compound & symmetry & theory & result \\
\hline
C13H13N3O2 & P21 & r2SCAN+rVV10 & elastic constant (C46) -1.0 GPa \\
SrCuMn$_{2}$Se$_{4}$ & Cmcm, orthorhombic & r2SCAN & elastic constant (C11) 109 GPa; elastic constant (C12) 45.0 GPa; elastic constant (C13) 47.4 GPa; elastic constant (C22) 84.3 GPa; elastic constant (C23) 48.2 GPa; elastic constant (C33) 68.3 GPa \\
BaY$_{2}$S$_{4}$ & Pnma, orthorhombic & r2SCAN+rVV10 & elastic constant (C44) 42.1 GPa; elastic constant (C55) 29.7 GPa; elastic constant (C66) 35.8 GPa \\
TaV$_{2}$PtN & P4/mmm, tetragonal & r2SCAN & elastic constant (C11) 442 GPa; elastic constant (C12) 149 GPa; elastic constant (C13) 121 GPa; elastic constant (C33) 512 GPa; elastic constant (C44) 119 GPa; elastic constant (C66) 132 GPa \\
Y2Se3 & C2/m & r2SCAN+rVV10 & elastic constant (C46) 7.2 GPa \\
CaMgPtGa & Cmc2$_{1}$, orthorhombic & r2SCAN & elastic constant (C11) 98.3 GPa; elastic constant (C12) 40.0 GPa; elastic constant (C13) 72.8 GPa; elastic constant (C22) 84.3 GPa; elastic constant (C23) 30.7 GPa; elastic constant (C33) 90.4 GPa \\
Fe$_{2}$Ir & C2/m, monoclinic & r2SCAN & elastic constant (C46) 0.7 GPa \\
BaSr3Zr4Se12 & Pm & r2SCAN+rVV10 & elastic constant (C11) 64.5 GPa; elastic constant (C12) 34.6 GPa; elastic constant (C13) 41.9 GPa; elastic constant (C22) 109 GPa; elastic constant (C23) 28.9 GPa; elastic constant (C33) 91.4 GPa \\